DFT results

Compound; Space group; Case; Method; Surface energy σ [J/m^2]
GaAl2P2Sb (010) surface; No. 8; thickness t = 10.0 Å; r2SCAN+SOC; 0.76
In2SeS2 (0001) surface; No. 164; -; r2SCAN+rVV10; 0.14